Formula	Space group	System	Functional	Result
SrBiNbO6	P-31c	-	r²SCAN	modulus of the bismuth nuclear quadrupole coupling e²Qq/h 71.1 MHz; position of the highest-frequency peak in the bismuth NQR spectrum 11.8 MHz; principal EFG component Vzz at the Nb site 2.57 ×10²¹ V/m²; quadrupole asymmetry parameter for niobium 0.00; modulus of the niobium nuclear quadrupole coupling e²Qq/h 19.9 MHz; position of the highest-frequency peak in the niobium NQR spectrum 3.32 MHz
FePd8	I4/mmm	-	r²SCAN	formation energy -0.10 eV/atom
Pb2CdSn2S5	R-3m, no. 166	-	PET-OMat-S (machine-learned potential)	V/N 24.9 Å³ per atom
Co3Cu2H3	I4/mmm, no. 139	double counting: fixed, bands: r2scan, kelvin: 600	r2SCAN+DMFT at 600 K with a fixed double counting	minimum of the magnetic-ion character at the VBM and at the CBM (DMFT, 0 if gapless or if the gap is set by a wide band) 0.00 %